Computed values

Calculations on Sr4O3 (P-43m) with LAK yield a cell volume V of 189.6 Å³ and a number of atoms in the cell of 7.
With DFT (r2SCAN), we obtain for VPtNi (P-6m2) a unit cell volume of 38.64 Å³ and a number of formula units Z of 1.
Calculations on manganese monoselenide (MnSe) (R-3m) with DFT (PBEsol) yield a conventional cell volume (hexagonal axes, 6 atoms) of 111.3 Å³.
With HSEsol, we obtain for Cs2LiBiBr6 (Fm-3m) a unit cell volume (40 atoms) of 1360 Å³ and a volume per atom of 33.99 Å³.
With optB86b-vdW, we obtain for MnP-type cobalt monophosphide a unit cell volume of 90.88 Å³, a number of atoms in the cell of 8 and a volume per atom of 11.36 Å³.
With hybrid DFT (HSE06), we obtain for Pt7In (Fm-3m) a unit cell volume of 500.2 Å³ and a number of formula units Z of 4.
With DFT (r2SCAN), we obtain for AgHg2AlSe2S2 (P1) a cell volume (Z = 2) of 403.6 Å³.
With GAM, we obtain for Ti3TaZn2C2 (P3m1) a unit cell volume of 112.0 Å³, a number of formula units Z of 1 and a volume per atom of 14.00 Å³.
Calculations on PbTi2SnO6 (Fm-3m) with DFT (r2SCAN) yield a volume of the unit cell of 485.6 Å³ and a number of formula units Z of 4.
With PET-MAD-S 1.6 (machine-learned potential), we obtain for GeSb2Se2Te2 (Imm2) a cell volume V (14 atoms) of 422.7 Å³.
Calculations on MnGa6 (P21/m) with DFT (r2SCAN) yield a volume of the conventional unit cell of 245.3 Å³ and a number of atoms in the cell of 14.
Calculations on MoWS2Se2 (P-6m2) with PBE+D3(BJ) yield a unit-cell volume of 110.8 Å³ and a number of formula units Z of 1.
Calculations on Cd3HgS3Se (Amm2) with r2SCAN+SOC yield a cell volume (16 atoms) of 420.6 Å³ and a volume per atom of 26.29 Å³.
Calculations on Ta2NbS6 (P63/mcm) with r2SCAN+rVV10 yield a cell volume V of 352.3 Å³, a number of formula units Z of 2 and a volume per atom of 19.57 Å³.
Calculations on SrCaWMoO8 (I-4) with DFT (PBEsol) yield a cell volume V (24 atoms) of 326.1 Å³ and a volume per atom of 13.59 Å³.
With DFT (r2SCAN), we obtain for RhPt9Zn2 (P4/mmm) a conventional cell volume (Z = 1) of 178.1 Å³ and a volume per atom of 14.84 Å³.
With MACE-MPA-0 (machine-learned potential), we obtain for CaAg2PbSSe3 (P1) a cell volume V of 212.2 Å³ and a number of atoms in the cell of 8.
Calculations on B2NP (R-3m) with DFT (PBEsol) yield a cell volume V (hexagonal axes) of 91.35 Å³ and a number of atoms in the cell of 12.
With rigid-ion Morse (force field), we obtain for titanium orthosilicate (TiSiO4) (P6_3mc) a unit-cell volume (12 atoms) of 240.1 Å³.
Calculations on rock-salt yttrium(III) nitride (Fm-3m) with RPBE yield a conventional cell volume of 120.6 Å³, a number of atoms in the cell of 8 and a volume per atom of 15.07 Å³.
Calculations on MgZnO2 (P4/mmm) with DFT (r2SCAN) yield a unit cell volume of 38.09 Å³ and a number of formula units Z of 1.
With PET-MAD-S 1.6 (machine-learned potential), we obtain for OsGe (P213) a cell volume of 118.6 Å³ and a number of formula units Z of 4.
With DFT (PBEsol), we obtain for scandium sesquiselenide (Sc2Se3) (P2_1/m) a volume of the conventional unit cell (10 atoms) of 237.3 Å³ and a volume per atom of 23.73 Å³.
Calculations on YV2Al4 (I4/mmm) with DFT (r2SCAN) yield a unit cell volume of 234.0 Å³ and a number of formula units Z of 2.